formula & space group & system & theory & result & lab value \\
\hline
Ba2SrCa & No. 35 & - & r²SCAN+SOC & volume per atom 56.8 Å^3/atom & - \\
WMoSe4 & Cmm2 & Eu on W's site, in the growth that favours it most & r²SCAN+rVV10 with HSE06 band edges & defect formation energy at mid-gap 3.72 eV & - \\
gallium fluoride & No. 204 & - & r2SCAN & formation energy relative to the convex hull 9 meV atom⁻¹; E_coh 4.26 eV/atom; mass per unit volume 4.33 g/cm3 & GaF3 (R-3c): cohesive energy = 4.35 eV per atom (heats of formation); GaF3 (trigonal, R-3c): density = 4.47 g/cm³ (heated in F2 at 630 C) \\
half-Heusler LiCdP & - & structure from r2SCAN relaxation & DD-r²SCANH with spin-orbit coupling & theoretical bandgap 1.59 eV & band gap = 1.3 eV (half-Heusler) \\
In5SnBi2 & No. 55 & - & r²SCAN+rVV10 & lightness in the CIE L*a*b* color space 92; CIELAB a* (+ red, − green) 0.00; CIE b* -1; chroma in the CIE L*a*b* colour space 1 & - \\
HfIr3(100)/tetragonal BaTiO3(100) & - & - & r²SCAN+rVV10 & shortest interatomic distance across the interface 2.07 Å; dipole potential step across the interface 0.33 eV & - \\
Hf3N4 & C2/m & - & PBEsol & mass per unit volume 10.85 g/cm3; energy relative to the most stable decomposition products -42 meV atom⁻¹ & Hf3N4 (cubic (c-Hf3N4), I-43d): density = 13.06 g/cm³ \\
cadmium diphosphide & No. 98 & mobile electrons & HSE06+SOC & absolute Seebeck coefficient S(T = 300 K) at doping level N = 1e+18 cm⁻³ -401 μV K⁻¹; absolute Seebeck coefficient S(T = 300 K) at doping level N = 1e+19 cm⁻³ -210 μV K⁻¹; absolute Seebeck coefficient S(T = 300 K) at doping level N = 1e+20 cm⁻³ -66 μV K⁻¹ & - \\
K3AlTe3 & P21/c & - & r²SCAN+rVV10 & formation energy relative to the convex hull 0.0 meV atom⁻¹; E_coh 3.12 eV/atom; mass per unit volume 3.39 g/cm3; formation enthalpy with spin-orbit coupling -1.106 eV/atom & - \\
MgHf2RhPd2Sb3 & P3m1 & - & r2SCAN & ΔEf -0.86 eV/atom & - \\
AlWO4 & C2/m & at 300 K & r²SCAN+U & median mean free path of heat carriers 71 nm; median group velocity of heat-carrying phonons 4.0 km/s; median lifetime of the phonons responsible for heat conduction 17 ps & - \\
TaNi2Te3 & No. 11 & - & r²SCAN+rVV10 & ħω_p 1.94 eV; √⟨v_F²⟩ 3.01 ×10⁵ m/s; resistivity–mean free path product (ρλ) 42.5 ×10⁻¹⁶ Ω m²; smallest principal plasma frequency 0.65 eV; max. plasma freq. 3.04 eV; best-axis ρλ 18.0 ×10⁻¹⁶ Ω m² & - \\
Cs4YF7 & No. 12 & - & r2SCAN & Vzz(Y) 8.60 ×10²¹ V/m²; EFG asymmetry (Y) 0.37 & - \\
Rb5InPb8 & No. 166 & - & r2SCAN & nearest-neighbour Pb–Pb distance 3.05 Å; first-neighbor distance r(In–Pb) 3.16 Å; first-neighbor distance r(Rb–Pb) 3.68 Å & - \\
NiRhF6 & No. 148 & - & r²SCAN+U & net spin moment 0.38 μ_B/atom & - \\
P-421m BaTe3(001) on P4mm PbTiO3(100) & - & - & r²SCAN+rVV10 with HSE06 band edges & VBO (film − the substrate) -0.51 eV; CBO (film − the substrate) -1.99 eV & - \\
BeSiAsP & No. 24 & mobile electrons & HSE06+SOC & absolute Seebeck coefficient S(T = 900 K) at doping level N = 1e+18 cm⁻³ -559 μV K⁻¹; absolute Seebeck coefficient S(T = 900 K) at doping level N = 1e+19 cm⁻³ -365 μV K⁻¹; absolute Seebeck coefficient S(T = 900 K) at doping level N = 1e+20 cm⁻³ -197 μV K⁻¹; absolute Seebeck coefficient S(T = 900 K) at doping level N = 1e+21 cm⁻³ -95 μV K⁻¹ & - \\
Ba2GaTaO6 & Fm-3m & - & B1WC & theoretical bandgap 5.42 eV & - \\
Zr6Rh2N & C2/m & (100) surface, ending in Rh over 2 Zr & r2SCAN & directionally averaged tensile surface stress 1.0 N/m & - \\
NbW6 & No. 166 & - & HSE12s & lowest q = 0 optical phonon frequency ν_opt (minus sign if imaginary) 147.2 1/cm & - \\
Rh4GeSb3 & No. 6 & - & r2SCAN & interband imaginary permittivity ε″ at 0.5 eV 18; interband imaginary permittivity ε″ at 0.75 eV 15; interband imaginary permittivity ε″ at 1 eV 16; interband imaginary permittivity ε″ at 1.25 eV 18; interband imaginary permittivity ε″ at 1.5 eV 20; interband imaginary permittivity ε″ at 2 eV 23 & - \\
Mg3In2Se6 & No. 146 & - & r²SCAN+rVV10 & G 15 GPa; E-modulus 40 GPa & - \\
La4NiRh3 & No. 25 & - & r2SCAN & number of electrons in occupied 5d states per La atom 2.2; DOS-weighted average of E − EF over occupied La 5d states -2.19 eV; number of electrons in occupied 4f states per La atom 0.2; DOS-weighted average of E − EF over occupied La 4f states -1.80 eV; number of electrons in occupied 3d states per Ni atom 8.9; DOS-weighted average of E − EF over occupied Ni 3d states -1.65 eV & - \\
Ga2SeS & No. 8 & 2D form, 1L & PET-MAD-S 1.6+D3(BJ) (machine-learned potential) & cleavage energy Ecl 0.30 J/m^2 & - \\